* amorphous Zr64Y36 oxynitride with 20% N: r2SCAN+rVV10 (remark: a learned potential made the glass) volumetric mass density 5.35 g/cc
* Cu3Au-type La3In (Pm-3m): DFT (PBEsol) crystal density 7.21 g/cc, energy above the convex hull of competing phases -26 meV per atom, Fermi-level density of states 1.50 per eV per atom
* K3U2Se6 (#167): r2SCAN+rVV10 crystal density 5.18 g/cc, energy above the convex hull of competing phases 21 meV per atom, cohesive energy of the solid 4.34 eV/atom
* Hf5Ge3B (#193): DFT (r2SCAN) crystal density 12.00 g/cc, energy above the convex hull of competing phases 10 meV per atom, cohesive energy of the solid 6.32 eV/atom, Fermi-level density of states 0.53 per eV per atom
* Ti12Co14Al33 (#123): DFT (r2SCAN) crystal density 4.71 g/cc, energy above the convex hull of competing phases 18 meV per atom, cohesive energy of the solid 4.59 eV/atom, Fermi-level density of states 0.54 per eV per atom
* GeNb2O6 (#15): DFT (r2SCAN) crystal density 5.17 g/cc
* iron carbide (#182): DFT (r2SCAN) crystal density 7.33 g/cc, energy above the convex hull of competing phases 149 meV per atom, cohesive energy of the solid 5.25 eV/atom, Fermi-level density of states 0.57 per eV per atom [measured: Fe3C (cementite, Pnma): density 7.694 g/cm³]
* Mg2HgSe3 (#9): r2SCAN+rVV10 crystal density 4.99 g/cc, energy above the convex hull of competing phases 33 meV per atom, cohesive energy of the solid 3.11 eV/atom
* CaScBi (P4/nmm): DFT (r2SCAN) crystal density 5.66 g/cc, energy above the convex hull of competing phases 39 meV per atom, cohesive energy of the solid 3.58 eV/atom, Fermi-level density of states 0.70 per eV per atom
* Zr4Ti4ZnAg3 (#107): DFT (r2SCAN) crystal density 6.915 g/cc, mean nearest-neighbour distance 2.839 Å, cell length a 4.931 Å, lattice parameter c 18.67 Å, ⟨d⟩ from the Zn site to its 14 NNs 3.102 Å
* YSc4N5 (#12): DFT (r2SCAN) crystal density 4.67 g/cc, energy above the convex hull of competing phases 41 meV per atom, cohesive energy of the solid 6.51 eV/atom
* TiPtCu2 (P4/mmm): DFT (r2SCAN) crystal density 11.24 g/cc, mean nearest-neighbour distance 2.617 Å, cell length a 3.701 Å, lattice parameter c 3.990 Å, ⟨d⟩ from the Ti site to its 12 NNs 2.687 Å
* Y2CI2 (P-3m1): r2SCAN+rVV10 crystal density 5.46 g/cc, energy above the convex hull of competing phases -7 meV per atom, cohesive energy of the solid 5.07 eV/atom
* In5GaSb6 (#115): DFT (r2SCAN) crystal density 5.560 g/cc, mean nearest-neighbour distance 2.801 Å, cell length a 4.596 Å, lattice parameter c 19.43 Å, ⟨d⟩ from the Sb site to its 4 NNs 2.812 Å
* ordered Mg0.5Cd0.5F2 (#109): DFT (r2SCAN) crystal density 4.530 g/cc, mean nearest-neighbour distance 2.019 Å, cell length a 6.869 Å, lattice parameter c 6.609 Å, Mg–neighbour distance averaged over the 6 closest atoms 2.023 Å, Cd–neighbour distance averaged over the 6 closest atoms 2.217 Å
* GaGeSi2N5 (#14): DFT (r2SCAN) crystal density 4.35 g/cc, cohesive energy of the solid 5.23 eV/atom
* BaSc2Sn3 (#191): DFT (r2SCAN) crystal density 5.62 g/cc, energy above the convex hull of competing phases 83 meV per atom, cohesive energy of the solid 3.98 eV/atom, Fermi-level density of states 0.48 per eV per atom
* Rb2VF6 (#139): DFT (r2SCAN) crystal density 3.60 g/cc, energy above the convex hull of competing phases 11 meV per atom, cohesive energy of the solid 4.48 eV/atom
* melt-quenched amorphous HfO2-SiO2-La2O3 (molar ratio 78.1:17.7:4.2): r2SCAN+rVV10 (remark: a learned potential made the glass) mass per unit volume 8.082 g/cc, Young's modulus E 132.211 GPa, mean cationic coordination number ⟨CN⟩ 6.165, mean bond length 2.095 Å, formation energy per atom (E_form) -3.605 eV/atom
* PtTeCl2 (P-1): r2SCAN+rVV10 crystal density 6.67 g/cc, energy above the convex hull of competing phases 1 meV per atom, cohesive energy of the solid 3.45 eV/atom
* NbRuS4 (#2): r2SCAN+rVV10 crystal density 5.20 g/cc, energy above the convex hull of competing phases 71 meV per atom, cohesive energy of the solid 5.21 eV/atom, Fermi-level density of states 0.13 per eV per atom
* CrMoF7 (#5): r2SCAN+U+rVV10 crystal density 4.22 g/cc, energy above the convex hull of competing phases 11 meV per atom
* TiTa2O7 (#52), spin polarisation off: r2SCAN+rVV10 crystal density 7.62 g/cc, cohesive energy of the solid 7.33 eV/atom
* Eu3Ag2In9 (#71): DFT (r2SCAN) crystal density 7.93 g/cc